{"formula": "normal spinel magnesium aluminate", "case": "(1 0 0) face", "xc": "DD-RSH-CAM, as a correction to r2SCAN+rVV10", "remark": "a learned potential puts a cut that couldn't be used 0.15 J/m² lower", "surface DD-RSH-CAM ionization potential [eV]": 8.96, "surface DD-RSH-CAM electron affinity [eV]": -0.44}